Calculated properties

[rev-vdW-DF2] CdInGaSnAs4 in I-4: enthalpy of formation = -0.17 eV atom⁻¹
[PBE0] h-boron nitride, B_N-Mg_B (remark: B_N–Mg_B(-3) has rearranged away from the named sites; B_N–Mg_B(-3) may not be converged): complex binding energy for (B_N-Mg_B)[3−] formed from B_N[2−] + Mg_B[−] (positive = bound) = 0.10 eV
[r2SCAN meta-GGA] LaScPt2Zn2 in P-3m1, No. 164: Sc quadrupolar coupling constant C_Q (absolute value) = 8.44 MHz, highest Sc NQR frequency = 1.81 MHz, electric field gradient V_zz at Zn = 8.25 ×10²¹ V/m², asymmetry parameter of the electric field gradient at Zn = 0.00, Zn quadrupolar coupling constant C_Q (absolute value) = 24.3 MHz, highest Zn NQR frequency = 7.30 MHz
[HSE06 hybrid DFT] Ni2Al in Cmc21, No. 36: lowest q = 0 optical phonon frequency ν_opt (minus sign if imaginary) = 85.63 cm-1